compound	space group	functional	result
TaW3Si2C6	P3m1, No. 156	MS-B86bl	cell volume 146.5 Å³; number of atoms in the cell 12
OsVHf	Imma, No. 74	DFT-r2SCAN	cell volume 194.2 Å³; number of atoms in the cell 12; volume per atom 16.18 Å³
Ge4Zn2O4Br3Cl	P1, No. 1	rev-vdW-DF2	cell volume 261.5 Å³; number of formula units Z 1
AgCd2InSe4	Cm	PBEsol+D3	cell volume 423.5 Å³; number of atoms in the cell 16
Zn3AuSr	Fmm2, No. 42	optPBE-vdW	cell volume 432.9 Å³; number of formula units Z 4; volume per atom 21.65 Å³
CdHgTeS	R3m, No. 160	HSE06+D3	cell volume (hexagonal axes) 346.4 Å³; number of formula units Z 3
ZrY2Mg3	P4/mmm, No. 123	DFT (LDA)	cell volume (6 atoms) 141.8 Å³
bismuth oxide fluoride	Pbcm, No. 57	DFT (LDA)	cell volume (12 atoms) 170.9 Å³
GaSr2SbO6	I4/m, No. 87	DFT-HSE06	cell volume (Z = 2) 243.0 Å³
Y4KGe5	Cmcm, No. 63	DFT-PBEsol	cell volume 942.8 Å³; number of formula units Z 4
Al6Cu3Pt	P3m1, No. 156	PET-OMat-S (machine-learned potential)	cell volume (10 atoms) 153.1 Å³
RuHf2	I4/mmm, No. 139	DFT-PBEsol	cell volume (6 atoms) 108.2 Å³; volume per atom 18.03 Å³